Calculated properties

Within r2SCAN meta-GGA, CaFeRhAs2 (I-4m2) is found to have a Neel temperature of 333 K, a mean field temperature of 631 K, a Curie Weiss temperature of -410 K and a magnon bandwidth of 172 meV.
lanthanum nickel manganite (No. 14) was studied in r2SCAN+U, where its site moments (Ni) equals 1.64 μB and its site moments (Mn) equals 2.73 μB. Experiment gives La2NiMnO6 (double perovskite) an ordered moment of 1.9 μB (ceramic, for Ni, neutron diffraction) and an ordered moment of 3 μB (ceramic, for Mn, neutron diffraction).